(110) beta-HgS surface by r²SCAN (remark: on (110), next to Hg and S) -> barrier to splitting gaseous H2 in r2SCAN 0.89 eV, transition-state energy for splitting H2 in r2SCAN 0.89 eV, energy of H2's fragments side by side in r2SCAN 0.20 eV
Cl6CsInKY in R3, No. 146 by GGA-PBEsol -> mean electron mass 1.02 m_e
SrAu2ZnAl in I-4m2 by r²SCAN -> width of hyperbolic range 0.00 eV, mean interband ε2 from 800 to 2500 nm 31
Ba3Bi2O7 in I4/mmm, No. 139 by r²SCAN -> plasma frequency 2.89 eV, rms Fermi velocity 6.16 ×10⁵ m/s, resistivity times mean free path 38.2 ×10⁻¹⁶ Ω m², lowest plasma frequency 0.07 eV, highest plasma frequency 3.54 eV, resistivity times mean free path along best axis 25.5 ×10⁻¹⁶ Ω m²
Cm2SiBr2 in P-3m1, No. 164 by r²SCAN+rVV10 -> exfoliation energy 13.4 meV/Å², exfoliation energy 40 meV/atom, layer states at Fermi level 0.12 per eV per atom, layer band overlap 0.29 eV
Li2TaNbS4 in P-6m2 by HSE -> calculated least direct gap 1.74 eV, calculated band gap with spin-orbit coupling 1.07 eV, calculated least direct gap with spin-orbit coupling 1.56 eV
ScTe4Tl2Y in P2/m, No. 10 by r²SCAN+rVV10 -> mean electron mass 0.87 m_e
Bi2InS4 in Pbam, No. 55 by HSE -> density of states within about 0.4 eV of the Fermi level 0.334 states/eV per atom
Ag3PSe4 in I-42m, No. 121 by r²SCAN + spin-orbit coupling (remark: The undoped crystal's own electrons and holes change the coefficient by 10 μV/K or more up to 10¹⁸ per cm³ at 600 K and up to 10¹⁹ at 900 K, and the second set's often at heavier doping and lower temperature too. Those values, of which some even have their sign reversed, hang on the gap, and on giving electrons and holes the same relaxation time. r2SCAN usually makes a gap too narrow. HSE06 gives these bands a gap of 1.29 eV) -> undoped Seebeck coefficient (a, 600 K) -328 μV/K, undoped Seebeck coefficient (a, 900 K) -214 μV/K, undoped Seebeck coefficient (c, 600 K) -423 μV/K, undoped Seebeck coefficient (c, 900 K) -269 μV/K
KMgSbCl6 in P312 by HSE06+BSE -> binding energy of the lowest direct exciton 0.981 eV, energy of the lowest bright exciton 3.398 eV, refractive index at 589 nm with excitons 2.066
LaCoAl6 in P4/mmm by r²SCAN -> mean Bader charge (La) 1.29 e
AlPd2Y2 in C2/c, No. 15 by r²SCAN -> unscreened plasma energy of free electrons 3.07 eV, least unscreened plasma energy over polarisations 2.45 eV, lowest plasmon 12.53 eV, plasmonic quality −ε1/ε2 at 633 nm 0.66, sunlight absorbed by an opaque piece 37 %, daylight through a 10 nm film 36 %
O12Sr4TiZr3 in P-1, No. 2, V_Sr defect, 2i site, fractional coordinates 0.0, 0.48, 0.74, growth regime where this defect forms most readily by r²SCAN with HSE06 band edges (remark: further charges may be stable) -> formation energy with Fermi level in mid gap 1.23 eV
CuO7P2Zn in P21/c, No. 14 by r²SCAN+U -> field gradient Vzz (Cu) -18.3 ×10²¹ V/m², field gradient's asymmetry (Cu) 0.43, quadrupole coupling size (Cu) 97.3 MHz, highest NQR line (Cu) 50.1 MHz, field gradient Vzz (Zn) 4.76 ×10²¹ V/m², field gradient's asymmetry (Zn) 0.28
LaPPd in P63/mmc, No. 194, electrons as charge carriers by HSE06 + spin-orbit coupling -> Seebeck coefficient at 900 K (doping 1e+18 per cm³) -6 μV/K, Seebeck coefficient at 900 K (doping 1e+20 per cm³) -10 μV/K, Seebeck coefficient at 900 K (doping 1e+21 per cm³) -37 μV/K
O12Tm6U in R-3, No. 148, V_O defect, 18f site at (0.03, 0.22, 0.4), most favorable growth conditions for the defect by r²SCAN with HSE06 band edges (remark: further charges may be stable) -> formation energy with Fermi level at valence band top (charge +2) -3.94 eV, formation energy with Fermi level at valence band top (charge +1) -1.69 eV
ziesite (Cu2O7V2), 300 K by r²SCAN -> cubic forces at classical thermal displacements percent of harmonic 16
Ba2F2Te2Zn in P-4m2, No. 115 by SevenNet-0 (machine-learned potential) -> lowest optical phonon at the zone centre (negative if imaginary) 49.10 cm⁻¹
monoclinic HfO2, (Al_Hf + Al_Hf) complex by HSE (remark: the host may rearrange around Al_Hf–Al_Hf(+2); a lower state of Al_Hf–Al_Hf(+2) may be missing) -> metastable transition level above valence band (+2/+1) 1.01 eV, metastable transition level below conduction band (+2/+1) 4.67 eV
As2BeTh in P21/c, No. 14 by r²SCAN -> shear modulus 34 GPa, Young's modulus 88 GPa
N4NiPu2Sr in Cmcm, No. 63 by r²SCAN -> magnetisation 0.60 T, spin polarisation at Fermi level 100 %
BiI6RbV in P312, No. 149 by r²SCAN+U+rVV10 shifted to the HSE06 gap -> refractive index at long wavelengths 2.16, electronic permittivity 4.67, refractive index at 589 nm 2.30, birefringence at long wavelengths 0.089, birefringence at 589 nm 0.124, Abbe number 9.9
AgCo2Ru in P3m1, No. 156, pressure: 9 GPa by GGA-PBEsol -> density of states within about 0.2 eV of the Fermi level 0.877 states/eV per atom, mean Fermi velocity 3.339 10⁵ m/s, spin polarisation near the Fermi level -3.29 %, largest spin moment on one atom 1.680 μB
CsF6LiPd in P312, No. 149 by r²SCAN -> mean Bader charge (Cs) 0.96 e, mean Bader charge (Li) 0.92 e, mean Bader charge (Pd) 1.89 e, mean Bader charge (F) -0.63 e
NbSe2 in P63/mmc, layer: kind 1 of 2 by r²SCAN+rVV10 -> exfoliation energy 25.1 meV/Å², exfoliation energy 88 meV/atom, layer states at Fermi level 0.67 per eV per atom, layer work function 5.06 eV, layer thickness between outermost nuclei 3.29 Å
HfN4VZr2 in Cm, No. 8, uniaxial [100] strain of -1.5% by HSE -> calculated band gap 0.00 eV
NiPdUO6 in P42nm by HSE -> sizes of the largest moments within atomic spheres (Ni) 1.70 μB
KPPdSe4 in I4/mcm, No. 140 by HSE -> calculated least direct gap 2.33 eV, calculated band gap with spin-orbit coupling 2.01 eV
Ca2ThSi8O20 in I422, Nb on Th's site by r²SCAN with HSE06 band edges -> unpaired electrons (charge +1) 0.00, unpaired electrons (charge 0) 1
infinite-layer CaCuO2, biaxially strained by +3% in the (100) plane by HSE -> lowest optical phonon at the zone centre (negative if imaginary) 102.3 cm⁻¹
O12P3SbZr in R3c, No. 161 by r²SCAN -> electron mass (in the ab plane) 0.53 m_e, electron mass (along c) 0.50 m_e
Cu3Po4Ta in Fmm2, No. 42 by r²SCAN -> energy of formation 0.01 eV/atom